DFT results

Compound	Symmetry	System	Method	Result
MgCd2Zn2O5	R3m	-1% biaxial strain in the (10-10) plane	HSE	calculated smallest direct gap 1.776 eV; ΔE vs. the undeformed cell 1.510 meV atom⁻¹; average in-plane stress (tensile positive) -1.763 GPa
Sr2BiFeO5	Cmc21	-	r²SCAN+U	density of states effective mass for electrons 11 m0; Nc at 300 K 9.4e+20 per cm³; energy separation to the next conduction band of the same spin 0.00 eV; effective mass of a hole (m*h) 5.3 m0; density-of-states mass md* for holes 12 m0; 300 K effective density of valence-band states NV 1e+21 per cm³
Y2FeCo	Amm2	-	r²SCAN	Fermi-level DOS projected onto Y 4d orbitals (per eV per Y atom) 0.64; Fermi-level DOS projected onto Fe 3d orbitals (per eV per Fe atom) 0.69; Fermi-level DOS projected onto Co 3d orbitals (per eV per Co atom) 0.68
LaCuP	P-6m2	-	r²SCAN	unscreened Drude plasma frequency ħω_p 3.20 eV; smallest principal Drude plasma energy ħω_p 2.84 eV; lowest plasmon frequency 0.72 eV; onset of interband transitions 0.68 eV; above-plasmon transparency window width 0.00 eV; αs (opaque sample) 58 %
SrCaPd4	F-43m	-	r²SCAN	mean net atomic charge of Sr from Bader analysis 1.32 e; mean net atomic charge of Ca from Bader analysis 1.38 e; mean net atomic charge of Pd from Bader analysis -0.68 e
RuHCl6	C2/m	at 2 GPa	GW (G0W0@r²SCAN)	calculated energy band gap 1.6 eV
CaAg2SiSe4	I222	-	r²SCAN	volume 24 Å^3/atom
SiMoO5	C2/c	-	r²SCAN+D3(BJ)	orientationally averaged electronic relative permittivity εr,∞ 5.359; long-wavelength refractive index n∞ averaged over polarisation directions 2.315
AlTe	P63/mmc	-	r²SCAN+rVV10	average volume of aluminum atoms by Bader partitioning 11.7 Å^3; average volume of tellurium atoms by Bader partitioning 47.7 Å^3
RbHS3	P21	-	HSE	calculated smallest direct band-gap energy Eg,dir 2.98 eV; calculated electronic band gap Eg with SOC included 2.98 eV
RbLiPuCl5	C2/c	-	r²SCAN+rVV10	site-projected magnetic moment of Pu 4.71 μ_B
UCo2Ge2	I4/mmm	+2.4% biaxial strain in the (001) plane	GGA-PBEsol	frequency of the lowest Γ-point optical mode (negative values denote imaginary frequencies) 94.28 cm^-1